Calculated properties

## monoclinic Pd$_2$P$_2$O$_7$ (space group #15)
HSE06 hybrid DFT results
electronic permittivity: 3.52
refractive index: 1.88
birefringence: 0.115
reflectance below the gap: 0.093
electronic polarisability: 15.2 Å³ per formula unit

## Ag3Sn2Ge3P6 (space group I-43m)
r2SCAN meta-GGA results
electronic permittivity: 20.7
ionic permittivity: 3.04
refractive index: 4.55
birefringence: 0.000
reflectance below the gap: 0.409
electronic polarisability: 60.7 Å³ per formula unit

## chalcopyrite CuGaS$_2$, geometry optimized with r2SCAN
r2SCAN with independent particles and G0W0's gap results
electronic permittivity: 7.14
expt.: electronic permittivity = 6.15 (chalcopyrite)

## monoclinic calcium lanthanum palladium oxide (CaLa$_2$PdO$_6$) (space group #14)
r2SCAN meta-GGA results
electronic permittivity: 5.26
ionic permittivity: 14.5
refractive index: 2.29
birefringence: 0.036
reflectance below the gap: 0.154
electronic polarisability: 19.1 Å³ per formula unit

## tetragonal copper magnesium nickel oxide (CuMg$_{14}$NiO$_{16}$) (space group #123)
HSE06 hybrid DFT results
electronic permittivity: 3.26
refractive index: 1.80
birefringence: 0.042
reflectance below the gap: 0.082
electronic polarisability: 30.4 Å³ per formula unit

## orthorhombic barium samarium oxide (BaSm$_2$O$_4$) (space group #62)
r2SCANh results
electronic permittivity: 3.97
lowest optical vibration at Γ: 49 cm⁻¹
highest vibration at Γ, with the longitudinal shift: 583 cm⁻¹

## tetragonal Ag$_2$CdSiO$_4$ (space group #82)
r2SCAN meta-GGA results
electronic permittivity: 4.49
ionic permittivity: 26.2
refractive index: 2.12
birefringence: 0.039
reflectance below the gap: 0.129
electronic polarisability: 13.6 Å³ per formula unit

## tetragonal barium tin oxide (Ba$_3$SnO$_5$) (space group #140)
r2SCAN meta-GGA results
remark: has imaginary modes
electronic permittivity: 3.86
refractive index: 1.96
birefringence: 0.008
reflectance below the gap: 0.106
electronic polarisability: 19.4 Å³ per formula unit
highest polar longitudinal frequency: 714 cm-1

## orthorhombic Sr$_4$NF$_5$ (space group #71)
r2SCAN meta-GGA results
electronic permittivity: 2.87
ionic permittivity: 7.49
refractive index: 1.69
birefringence: 0.097
reflectance below the gap: 0.066
electronic polarisability: 16.7 Å³ per formula unit

## Zn2(AsO4)(OH) (space group P-1)
r2SCAN meta-GGA results
electronic permittivity: 3.17
ionic permittivity: 5.20
refractive index: 1.78
birefringence: 0.063
reflectance below the gap: 0.079
electronic polarisability: 10.4 Å³ per formula unit
expt.: refractive index = 1.771 (paradamite, at 589 nm); Zn2(AsO4)(OH) (adamite, Pnnm): size of the birefringence = 0.049 (at 589 nm)

## monoclinic barium magnesium titanium nitride (BaMg$_3$TiN$_4$) (space group #8)
r2SCANh results
electronic permittivity: 5.56
lowest optical vibration at Γ: 90 cm⁻¹
highest vibration at Γ, with the longitudinal shift: 801 cm⁻¹

## orthorhombic SeO$_2$ (space group #19)
HSE06 hybrid DFT results
electronic permittivity: 3.80
refractive index: 1.95
birefringence: 0.272
reflectance below the gap: 0.104
electronic polarisability: 4.95 Å³ per formula unit
expt.: SeO2 (P42/mbc): refractive index = 1.76 (at 589 nm), size of the birefringence = 0.03 (at 589 nm)